Computed values

Q: What does LDA give for VHf3S8 (P2/m) (remark: another spin order may be lower)?
A: The total spin moment is 1.00 μB/formula unit.

Task: estimate the r²SCAN result for MnGe2 (I4/mmm) (remark: another spin order may be lower).
Answer: total spin moment 2.89 μB/formula unit

Q: What does r2SCAN+rVV10 give for Cr3AlMn2Se8 (R-3m)?
A: The total spin moment is 19.00 μB/formula unit.

Task: estimate the PBE+U result for CoCr6Ca4O16 (I-4m2) (remark: another spin order may be lower).
Answer: total spin moment 5.00 μB/formula unit

Task: estimate the r²SCAN result for AlVO3 (R-3) (remark: other calculations of this phase find no net moment).
Answer: total spin moment 2.0 μB/formula unit

Task: estimate the r²SCAN result for silver(I) perrhenate (I4_1/a).
Answer: total spin moment 0.00 μB/formula unit

Q: What does PBEsol give for TiBrCl (P4/nmm) (remark: another spin order may be lower)?
A: The total spin moment is 2.00 μB/formula unit.

Q: What does r²SCAN give for Mg2Au (Pnma)?
A: The total spin moment is 0.00 μB/formula unit.

Task: estimate the PBE result for Cs4V2Ga7 (R-3m) (remark: another spin order may be lower).
Answer: total spin moment 6.36 μB/formula unit

Q: What does r2SCAN+rVV10 give for sodium cyanate (R3m)?
A: The total spin moment is 0.00 μB/formula unit.

Task: estimate the r²SCAN result for CuFe3Co (P2/m) (remark: another spin order may be lower).
Answer: total spin moment 10.25 μB/formula unit

Q: What does r²SCAN give for SnSi3 (P6_3/mmc)?
A: The total spin moment is 0.00 μB/formula unit.

Q: What does PBE+U give for molybdenum oxide dichloride (C2/m) (remark: in its own antiferromagnetic order)?
A: The total spin moment is 0.00 μB/formula unit.

Q: What does SOGGA give for ZnPt2Fe (P4/mmm)?
A: The total spin moment is 3.43 μB/formula unit.

Task: estimate the r²SCAN result for CuAg2Co (P2/m) (remark: another spin order may be lower).
Answer: total spin moment 1.91 μB/formula unit

Q: What does r2SCAN+rVV10 give for sodium potassium fluorosilicate (P312)?
A: The total spin moment is 0.00 μB/formula unit.

Q: What does PBE+U give for NbCr3KO9 (Pmn2_1) (remark: another spin order may be lower)?
A: The total spin moment is 6.01 μB/formula unit.

Task: estimate the r²SCAN result for dicesium sodium ferricyanide (P2_1/c).
Answer: total spin moment 1.00 μB/formula unit

Q: What does r2SCAN+U give for V3Pb2O9 (Cc)?
A: The total spin moment is 0.00 μB/formula unit.

Task: estimate the r²SCAN result for In2RhNd (Cmcm) (remark: 4f moments left out).
Answer: total spin moment 0.00 μB/formula unit

Task: estimate the r2SCAN+rVV10 result for SnCd2SiAs4 (I-4).
Answer: total spin moment 0.00 μB/formula unit

Task: estimate the PBE result for MoSr3O6 (P2_1/c).
Answer: total spin moment 0.00 μB/formula unit

Q: What does r²SCAN give for Sn4CrTi (P6_222)?
A: The total spin moment is 0.00 μB/formula unit.

Task: estimate the r²SCAN result for Mn4CoNi15 (P4/mmm) (remark: another spin order may be lower).
Answer: total spin moment 26.32 μB/formula unit